{"formula": "CaSnO3 (calcium metastannate)", "sg": "Cmcm, #63", "case": "(011)-oriented surface, O termination above O and O", "xc": "r²SCAN", "perpendicular relaxation of the outermost oxygen atoms away from the slab's central plane [Å]": -0.14}
{"formula": "SrTa2O6 (strontium metatantalate)", "sg": "C2/m, #12", "case": "(010)-oriented surface, SrTa2O6 termination above SrTa2O6", "xc": "r²SCAN", "perpendicular relaxation of the outermost strontium atoms away from the slab's central plane [Å]": -0.11, "perpendicular relaxation of the outermost tantalum atoms away from the slab's central plane [Å]": -0.10}